WTa2Al [P42/mmc, No. 131]
functional: r²SCAN+SOC
unit cell volume: 132.8 Å³
number of formula units Z: 2

orthorhombic SiAs2
functional: r²SCAN+rVV10
unit cell volume (Z = 8): 558.7 Å³
volume per atom: 23.28 Å³

PdNiGe [P4/nmm, No. 129]
functional: SCAN
unit cell volume (Z = 2): 79.98 Å³
volume per atom: 13.33 Å³

Li2BaCd2Ge2 [R-3m]
functional: r²SCAN
unit cell volume (hexagonal axes, 21 atoms): 480.1 Å³
volume per atom: 22.86 Å³

GeSiO4 [Cmmm, No. 65]
functional: GGA-PBE
unit cell volume: 106.4 Å³
number of formula units Z: 2

Au3Zn2Cu6 [C2/m, No. 12]
functional: r²SCAN
unit cell volume (22 atoms): 298.0 Å³

Al4NP3 [R3m, No. 160]
functional: r²SCAN
unit cell volume (hexagonal axes): 428.3 Å³
number of formula units Z: 3
volume per atom: 17.85 Å³

PbTiN2 [R-3m]
functional: PET-OMat-S (machine-learned potential)
unit cell volume (hexagonal axes): 159.4 Å³
number of formula units Z: 3
volume per atom: 13.28 Å³

C14 SrMg2 [P63/mmc, No. 194]
functional: PET-OMat-S (machine-learned potential)
unit cell volume (12 atoms): 372.7 Å³

Ag3SeS2 [I-4m2, No. 119]
functional: r²SCAN
unit cell volume (Z = 2): 282.1 Å³

Zr3CdC [Pm-3m]
functional: LDA
unit cell volume: 89.86 Å³
number of formula units Z: 1
volume per atom: 17.97 Å³

Hg2Zn3SeS2Te2 [Cm, No. 8]
functional: Stillinger-Weber (force field)
unit cell volume (20 atoms): 515.4 Å³